Calculated properties

With DFT-HSE06, we obtain for a vacancy on the Cs sublattice in CsSbPo2 (space group P21/c, monoclinic) a trap level Et − Ev (-1/+1) of 0.41 eV and a trap depth Ec − Et (-1/+1) of 0.34 eV.

Calculations on a vacancy on the Sc sublattice in Sc3InS6 (space group R3, rhombohedral) (Wyckoff site 3a, x = 0, y = 0, z = 0) with DFT-HSE06 yield a trap level Et − Ev (+1/+3) of 0.68 eV and a trap depth Ec − Et (+1/+3) of 1.72 eV.

Calculations on C replacing O in Ba4Ti3O10 (space group Fmm2, orthorhombic) (on the 8d position, fractional coordinates 0.24, 0, 0.27) with DFT-HSE06 (remark: further charges may be stable) yield a trap level Et − Ev (0/+4) of 2.69 eV, a trap depth Ec − Et (0/+4) of 1.15 eV, a trap level Et − Ev (-2/0) of 2.77 eV and a trap depth Ec − Et (-2/0) of 1.07 eV.

With r2SCAN+rVV10 with HSE06 band edges, we obtain for a vacancy on the S sublattice in wurtz-kesterite Ag2CdSnS4 (Wyckoff site 2a, x = 0.37, y = 0.15, z = 1.0) (remark: further charges may be stable) a trap level Et − Ev (0/+2) of 0.22 eV and a trap depth Ec − Et (0/+2) of 1.36 eV.

Calculations on Si replacing Al in α-calcium pentafluoroaluminate with DFT-HSE06 yield a trap level Et − Ev (-1/+1) of 7.94 eV and a trap depth Ec − Et (-1/+1) of 1.69 eV.

Calculations on Tb replacing Cd in ordered Mg0.5Cd0.5Te (space group Pmc21, orthorhombic) with DFT-HSE06 (remark: 4f levels left out) yield a trap level Et − Ev (-1/+1) of 2.28 eV and a trap depth Ec − Et (-1/+1) of 0.14 eV.

With DFT-HSE06, we obtain for Sn replacing Sb in BiSbTe3 (space group P2/m, monoclinic) a trap level Et − Ev (-1/0) of 0.00 eV and a trap depth Ec − Et (-1/0) of 0.64 eV.

With r2SCAN with HSE06 band edges, we obtain for F replacing O in Mo2O4(P2O7) (space group Pnma, orthorhombic) (4c lattice site at (0.05, 0.25, 0.08) in reduced coordinates) a trap level Et − Ev (0/+1) of 2.77 eV and a trap depth Ec − Et (0/+1) of 1.44 eV.

Calculations on Na replacing Ba in barium sulfate (space group Pnma, orthorhombic) with DFT-HSE06 (remark: further charges may be stable) yield a trap level Et − Ev (-1/0) of 0.66 eV and a trap depth Ec − Et (-1/0) of 7.46 eV.

With DFT-HSE06, we obtain for a Si antisite on the N site in beta-silicon nitride (Wyckoff position 2c at (1/3, 2/3, 0.25)) (remark: further charges may be stable) a trap level Et − Ev (+1/+3) of 0.26 eV, a trap depth Ec − Et (+1/+3) of 5.50 eV, a trap level Et − Ev (0/+1) of 3.69 eV, a trap depth Ec − Et (0/+1) of 2.08 eV, a trap level Et − Ev (-1/0) of 4.17 eV and a trap depth Ec − Et (-1/0) of 1.60 eV.

With DFT-HSE06, we obtain for C replacing O paired with interstitial Cu in monoclinic hafnium oxide (remark: a level of C_O–Cu_i may be missing) a trap level Et − Ev (-1/0) of 2.87 eV and a trap depth Ec − Et (-1/0) of 2.81 eV.

With DFT-HSE06, we obtain for Li on Ca's site in CaMg3(CO3)4 (space group R32) (remark: further charges may be stable) a trap level Et − Ev (-1/0) of 0.68 eV and a trap depth Ec − Et (-1/0) of 6.35 eV.

With DFT-HSE06, we obtain for Al replacing Nb in amorphous Nb28.57O71.43 (mean across sites) (remark: this method failed its lab check; a learned potential made the glass) a trap level Et − Ev (-1/0) of 2.31 eV, a trap depth Ec − Et (-1/0) of 2.01 eV, a trap level Et − Ev (-2/-1) of 1.21 eV, a trap depth Ec − Et (-2/-1) of 3.11 eV, a trap level Et − Ev (-2/0) of 1.76 eV and a trap depth Ec − Et (-2/0) of 2.56 eV.

With DFT-HSE06, we obtain for Fe on Al's site in AgCdAlTe3 (space group Cm) a trap level Et − Ev (-1/0) of 0.01 eV and a trap depth Ec − Et (-1/0) of 1.32 eV.

With DFT-HSE06, we obtain for Al on Zn's site in MgZnO2 (space group Pmc21) (remark: further charges may be stable) a trap level Et − Ev (0/+1) of 3.77 eV and a trap depth Ec − Et (0/+1) of 0.08 eV.

Calculations on N replacing Se in CsTeSe3 (space group P21/c, monoclinic) (at (0.12, 0.6, 0.47) on a 4e lattice site) with DFT-HSE06 (remark: further charges may be stable) yield a trap level Et − Ev (-1/0) of 0.30 eV and a trap depth Ec − Et (-1/0) of 1.00 eV.